{"formula": "(101) Pt11Ge6 surface", "sg": "No. 38", "xc": "DFT (r2SCAN)", "surface formation energy [J/m²]": 1.19}
{"formula": "VSb2O5", "sg": "No. 62", "case": "neutral missing vanadium atom (Va_{V}), vanadium-rich environment", "xc": "r²SCAN+U", "change in net magnetic moment [μB]": 1}